r2SCAN gives Ag5Sr (F-43m) an electron-phonon coupling constant λ of 0.428 and an electrons' mean free path at 300 K of 8.589 nm. PBEsol gives Ca2GaSi (Amm2) an electron-phonon coupling constant λ of 0.206 and an electrons' mean free path at 300 K of 9.067 nm. PBEsol predicts that ordered Zr0.25Ti0.75N (Pmmm) has an electron-phonon coupling constant λ of 0.724 and an electrons' mean free path at 300 K of 3.919 nm. r2SCAN gives Ta5Mo3 (Pmm2) an electron-phonon coupling constant λ of 0.463 and an electrons' mean free path at 300 K of 7.589 nm.